FeVTi (space group Cmcm, orthorhombic); DFT-r2SCAN; volume per atom: 13.4 Å³/atom
YErTl2S4 (space group P2/m, monoclinic); DFT-HSE06 (remark: 4f levels left out); theoretical smallest direct gap: 2.40 eV; theoretical band gap with SOC: 1.83 eV; theoretical minimum direct band gap with spin-orbit coupling: 2.36 eV